| Compound | Symmetry | Method | Result |
|---|---|---|---|
| Nb2O5 | Pmmn | PET-MAD-S 1.6 (machine-learned potential) | unit cell volume 196.3 Å³; number of formula units Z 2 |
| gallium-II | I4̄3d | PET-OMat-S (machine-learned potential) | unit cell volume (12 atoms) 228.6 Å³; volume per atom 19.05 Å³ |
| InSi | Fm3̄m | r2SCAN | unit cell volume 175.0 Å³; number of formula units Z 4 |
| AuCaSb | P6₃mc | SevenNet-l3i5 (machine-learned potential) | unit cell volume 151.5 Å³; number of formula units Z 2 |
| Mg₅NdNi | Cmcm | r2SCAN | unit cell volume (Z = 4) 612.4 Å³ |
| Al₅NiPdSr | Imm2 | PET-OMat-S (machine-learned potential) | unit cell volume (16 atoms) 295.1 Å³; volume per atom 18.44 Å³ |
| orthorhombic copper germanide | - | PET-MAD-S 1.6 (machine-learned potential) | unit cell volume 98.39 Å³; number of atoms in the cell 8 |
| AlRu₂Sn | P4/mmm | r2SCAN | unit cell volume (4 atoms) 59.48 Å³ |
| Mo₇Nb₃ | C2/m | r2SCAN | unit cell volume (Z = 2) 325.0 Å³; volume per atom 16.25 Å³ |
| AlInN2 | P3m1 | rev-vdW-DF2 | unit cell volume 147.1 Å³; number of atoms in the cell 12 |
| Cu₃₂GaGe₃Li₁₆Si₁₂ | Fmmm | r2SCAN | unit cell volume (Z = 4) 3013 Å³; volume per atom 11.77 Å³ |
| SrSn2Sb2As4 | P-3m1 | r2SCAN | unit cell volume 243.9 Å³; number of atoms in the cell 9; volume per atom 27.10 Å³ |
| RbLi7O4 | P-43m | r2SCAN | unit cell volume 126.0 Å³; number of atoms in the cell 12 |
| Cu₂HgS₂Se₂Sn | C2 | r2SCAN | unit cell volume 367.2 Å³; number of formula units Z 2; volume per atom 22.95 Å³ |
| FeO₃Sb | R3m | revTPSS | unit cell volume (hexagonal axes) 194.2 Å³; number of atoms in the cell 15 |
| Ti3Pt2NiSi3 | Imm2 | r2SCAN | unit cell volume (18 atoms) 287.6 Å³ |
| CsMgSbTe₃ | Cmc2₁ | r²SCAN+rVV10 | unit cell volume 891.4 Å³; number of formula units Z 4 |
| BrFe₂P | R3̄m | revTPSS | unit cell volume (hexagonal axes) 175.4 Å³; number of atoms in the cell 12 |
| ordered Na₁.₂₅Li₀.₇₅O | P4̄3m | PBEsol+D3(BJ) | unit cell volume (12 atoms) 139.3 Å³ |
| BiS₂SnY₄ | P2/m | PBEsol | unit cell volume (8 atoms) 198.0 Å³ |
| AlAuGd | P6̄2m | r2SCAN | unit cell volume 190.5 Å³; number of atoms in the cell 9 |
| InN₄Sc₃ | P4̄3m | PET-OMat-S+D3(BJ) (machine-learned potential) | unit cell volume 117.2 Å³; number of formula units Z 1 |
| germanium | Ia3̄ | LDA | unit cell volume (16 atoms) 330.8 Å³ |
| lanthanum aluminate | Imma | PET-OMat-S (machine-learned potential) | unit cell volume 222.8 Å³; number of atoms in the cell 20; volume per atom 11.14 Å³ |